DFT (r2SCAN) gives Ba2Cu6As3 (#189) a barium 5p occupation number per atom of 6.0, an occupied Ba 5p band center relative to the Fermi level of -13.95 eV, a copper 3d occupation number per atom of 9.8, an occupied Cu 3d band center relative to the Fermi level of -2.98 eV, an arsenic 4s occupation number per atom of 1.8 and an occupied As 4s band center relative to the Fermi level of -11.09 eV.
DFT (r2SCAN) gives Ni2IrZn (#25) a net spin magnetic moment including spin–orbit interaction of 0.00 μB per formula unit.